Task: estimate the DFT-r2SCAN result for CTi3V3 (Fd-3m).
Answer: cell volume 1539 Å³, number of formula units Z 16 and volume per atom 13.74 Å³

Q: What does DFT-r2SCAN give for Mo3N8Ta5 (Amm2)?
A: The cell volume (32 atoms) is 332.5 Å³.

Q: What does DFT-r2SCAN give for Th5N4H8 (P-1)?
A: The cell volume is 912.6 Å³, the number of atoms in the cell is 68 and the volume per atom is 13.42 Å³.

Task: estimate the DFT-PBEsol result for Cu2NiPd4 (C2/m).
Answer: cell volume 183.9 Å³ and number of atoms in the cell 14

Q: What does DFT-r2SCAN give for CaZrN2 (P4/nmm)?
A: The cell volume is 128.8 Å³ and the number of formula units Z is 2.

Task: estimate the DFT-r2SCAN result for B2N3Ti4 (P-3m1).
Answer: cell volume 82.53 Å³ and number of atoms in the cell 9

Task: estimate the DFT-r2SCAN result for vanadium dioxide (Pbcn).
Answer: cell volume 116.3 Å³, number of atoms in the cell 12 and volume per atom 9.690 Å³

Q: What does DFT-r2SCAN give for Be4Pt5Ti (P4/mmm)?
A: The cell volume (10 atoms) is 121.0 Å³.

Task: estimate the r²SCAN+U result for strontium iron tungstate (C2/m).
Answer: cell volume (Z = 2) 253.6 Å³ and volume per atom 12.68 Å³

Q: What does DFT-PBEsol give for Co3Si (I4/mmm)?
A: The cell volume is 82.17 Å³ and the number of atoms in the cell is 8.

Q: What does DFT-PBEsol give for AsB2Sb (P-4m2)?
A: The cell volume is 62.76 Å³, the number of atoms in the cell is 4 and the volume per atom is 15.69 Å³.

Q: What does DFT-r2SCAN give for FeLiS2 (R3m)?
A: The cell volume (hexagonal axes, Z = 3) is 237.8 Å³.